DFT results

Calculations on InN3Sc2 in #164 with PET-OMAD-S+D3(BJ) (machine-learned potential) yield a unit cell volume of 68.04 Å³, a number of atoms in the cell of 6 and a volume per atom of 11.34 Å³.
With r2SCAN+U, we obtain for RaLaCo2O5 in C2/m a unit cell volume (36 atoms) of 505.8 Å³.